Computed values

amorphous Si0.69Al0.2Zr0.11O1.9 was studied in r2SCAN+rVV10 (remark: a learned potential made the glass), where its vibrational specific heat (harmonic, T = 100 K) equals 0.249 J/g·K, its vibrational specific heat (harmonic, T = 150 K) equals 0.390 J/g·K, its vibrational specific heat (harmonic, T = 200 K) equals 0.508 J/g·K, its vibrational specific heat (harmonic, T = 250 K) equals 0.606 J/g·K, its vibrational specific heat (harmonic, T = 300 K) equals 0.686 J/g·K and its vibrational specific heat (harmonic, T = 400 K) equals 0.807 J/g·K.
Within r2SCAN+rVV10, amorphous SiAlOxNy (Si:Al = 66:34, O:N = 55:45) (remark: a learned potential made the glass) is found to have a vibrational specific heat (harmonic, T = 100 K) of 0.204 J/g·K, a vibrational specific heat (harmonic, T = 150 K) of 0.363 J/g·K, a vibrational specific heat (harmonic, T = 200 K) of 0.505 J/g·K, a vibrational specific heat (harmonic, T = 250 K) of 0.627 J/g·K, a vibrational specific heat (harmonic, T = 300 K) of 0.729 J/g·K and a vibrational specific heat (harmonic, T = 400 K) of 0.879 J/g·K.
Within DFT (r2SCAN), Co0.56Zr0.11Ge0.14P0.19 glass (remark: a learned potential made the glass) is found to have a vibrational specific heat (harmonic, T = 100 K) of 0.219 J/g·K, a vibrational specific heat (harmonic, T = 150 K) of 0.297 J/g·K, a vibrational specific heat (harmonic, T = 200 K) of 0.340 J/g·K, a vibrational specific heat (harmonic, T = 250 K) of 0.365 J/g·K, a vibrational specific heat (harmonic, T = 300 K) of 0.381 J/g·K and a vibrational specific heat (harmonic, T = 400 K) of 0.398 J/g·K.
Within r2SCAN+rVV10, amorphous Al0.74Y0.15Ti0.11O1.555 (remark: a learned potential made the glass) is found to have a vibrational specific heat (harmonic, T = 500 K) of 0.851 J/g·K and a vibrational specific heat (harmonic, T = 600 K) of 0.892 J/g·K.
amorphous Ag0.07Sb0.25Se0.68 was studied in r2SCAN+rVV10 (remark: a learned potential made the glass), where its vibrational specific heat (harmonic, T = 100 K) equals 0.210 J/g·K, its vibrational specific heat (harmonic, T = 150 K) equals 0.239 J/g·K, its vibrational specific heat (harmonic, T = 200 K) equals 0.252 J/g·K, its vibrational specific heat (harmonic, T = 250 K) equals 0.259 J/g·K, its vibrational specific heat (harmonic, T = 300 K) equals 0.263 J/g·K and its vibrational specific heat (harmonic, T = 400 K) equals 0.267 J/g·K.
Within r2SCAN+rVV10, amorphous Hf54Si39Al7 oxynitride with 50% N (remark: a learned potential made the glass) is found to have a vibrational specific heat (harmonic, T = 100 K) of 0.124 J/g·K, a vibrational specific heat (harmonic, T = 150 K) of 0.188 J/g·K, a vibrational specific heat (harmonic, T = 200 K) of 0.243 J/g·K, a vibrational specific heat (harmonic, T = 250 K) of 0.288 J/g·K, a vibrational specific heat (harmonic, T = 300 K) of 0.324 J/g·K and a vibrational specific heat (harmonic, T = 400 K) of 0.373 J/g·K.
Within DFT (r2SCAN), amorphous Zr51Al28Si21 (remark: a learned potential made the glass) is found to have a vibrational specific heat (harmonic, T = 100 K) of 0.219 J/g·K, a vibrational specific heat (harmonic, T = 150 K) of 0.297 J/g·K, a vibrational specific heat (harmonic, T = 200 K) of 0.339 J/g·K, a vibrational specific heat (harmonic, T = 250 K) of 0.363 J/g·K, a vibrational specific heat (harmonic, T = 300 K) of 0.378 J/g·K and a vibrational specific heat (harmonic, T = 400 K) of 0.394 J/g·K.
Fe0.73Ta0.11B0.16 glass was studied in DFT (r2SCAN) (remark: a learned potential made the glass), where its vibrational specific heat (harmonic, T = 500 K) equals 0.376 J/g·K and its vibrational specific heat (harmonic, T = 600 K) equals 0.381 J/g·K.
amorphous Sb0.17Te0.47Se0.36 was studied in r2SCAN+rVV10 (remark: a learned potential made the glass), where its vibrational specific heat (harmonic, T = 100 K) equals 0.186 J/g·K, its vibrational specific heat (harmonic, T = 150 K) equals 0.207 J/g·K, its vibrational specific heat (harmonic, T = 200 K) equals 0.216 J/g·K, its vibrational specific heat (harmonic, T = 250 K) equals 0.220 J/g·K, its vibrational specific heat (harmonic, T = 300 K) equals 0.223 J/g·K and its vibrational specific heat (harmonic, T = 400 K) equals 0.225 J/g·K.
amorphous As0.07Sb0.09Se0.84 was studied in r2SCAN+rVV10 (remark: a learned potential made the glass), where its vibrational specific heat (harmonic, T = 100 K) equals 0.222 J/g·K, its vibrational specific heat (harmonic, T = 150 K) equals 0.258 J/g·K, its vibrational specific heat (harmonic, T = 200 K) equals 0.275 J/g·K, its vibrational specific heat (harmonic, T = 250 K) equals 0.284 J/g·K, its vibrational specific heat (harmonic, T = 300 K) equals 0.289 J/g·K and its vibrational specific heat (harmonic, T = 400 K) equals 0.295 J/g·K.
amorphous Si91B9 oxynitride with 85% N was studied in r2SCAN+rVV10 (remark: a learned potential made the glass), where its vibrational specific heat (harmonic, T = 500 K) equals 0.975 J/g·K and its vibrational specific heat (harmonic, T = 600 K) equals 1.05 J/g·K.
amorphous Ge0.16Sb0.2Se0.64 was studied in r2SCAN+rVV10 (remark: a learned potential made the glass), where its vibrational specific heat (harmonic, T = 100 K) equals 0.206 J/g·K, its vibrational specific heat (harmonic, T = 150 K) equals 0.242 J/g·K, its vibrational specific heat (harmonic, T = 200 K) equals 0.260 J/g·K, its vibrational specific heat (harmonic, T = 250 K) equals 0.269 J/g·K, its vibrational specific heat (harmonic, T = 300 K) equals 0.275 J/g·K and its vibrational specific heat (harmonic, T = 400 K) equals 0.280 J/g·K.